Computed values

r2SCAN with HSE06 band edges gives O vacancy in rhombohedral Ca3SiO5 (R3m) (site 3a at 0 0 0.94, in the growth that favours it most) (remark: further charges may be stable; The perfect crystal gains by a distortion that a defect or a carrier set off in another calculation, so it is probably unstable at 0 K, and these numbers are for the undistorted form) a formation energy for E<sub>F</sub> in the middle of the band gap of -0.73 eV. r2SCAN+rVV10 with HSE06 band edges predicts that a N-for-Se substitution in Tl<sub>2</sub>HfSe<sub>3</sub> (P2<sub>1</sub>/m, #11) (Wyckoff site 2e at 0.69, 0.25, 0.01, growth conditions giving the lowest defect formation energy) has a formation energy for E<sub>F</sub> in the middle of the band gap of 0.54 eV. r2SCAN+rVV10 with HSE06 band edges gives the O self-interstitial in PdGeO<sub>4</sub> (C2/m, #12) (μ<sub>i</sub> fixed by the host's decomposition phases) a formation energy for E<sub>F</sub> in the middle of the band gap of 2.08 eV. r2SCAN+rVV10 with HSE06 band edges predicts that a Tm-for-In substitution in ordered InAs<sub>0.75</sub>P<sub>0.25</sub> (Pmm2, #25) (1b site (0, 0.5, 0.02), under growth conditions most favorable to the defect) has a formation energy for E<sub>F</sub> in the middle of the band gap of 1.74 eV. r2SCAN with HSE06 band edges predicts that Ag on Hg's site in AgHg2AlS4 (I-42m) (in the growth that favours it most) has a formation energy for E<sub>F</sub> in the middle of the band gap of 0.39 eV. r2SCAN with HSE06 band edges gives a Mg-for-La substitution in La<sub>3</sub>AgSiSe<sub>7</sub> (P6<sub>3</sub>, #173) (at the chemical potential limit most favorable to the defect) (remark: further charges may be stable) a formation energy for E<sub>F</sub> in the middle of the band gap of 0.84 eV. r2SCAN+rVV10 with HSE06 band edges gives antisite O on the Si sublattice in orthorhombic antiperovskite Sr<sub>3</sub>SiO (at the chemical potential limit most favorable to the defect) (remark: further charges may be stable) a formation energy for E<sub>F</sub> in the middle of the band gap of 1.96 eV. r2SCAN with HSE06 band edges predicts that a Ge-for-B substitution in high-temperature Y(BH<sub>4</sub>)<sub>3</sub> (μ<sub>i</sub> fixed by the host's decomposition phases) has a formation energy for E<sub>F</sub> in the middle of the band gap of 1.85 eV.